DFT results

Calculations on Pd8Sn2Ge in P4/mmm, tetragonal with the bands' velocities (r2SCAN, with PBEsol's spin-orbit correction) yield a r2SCAN plasma energy including any spin-orbit correction of 2.96 eV.